Simulation summary

* ZrV2Ru5B2 (#127), 99Ru Mössbauer spectrum: r2SCAN average isomer shift relative to Ru metal -0.14 mm/s
* Ta6CoRu5 (#12), 99Ru Mössbauer spectrum: r2SCAN average isomer shift relative to Ru metal 0.04 mm/s
* V2MnRu5 (#139), 99Ru Mössbauer spectrum: r2SCAN average isomer shift relative to Ru metal 0.10 mm/s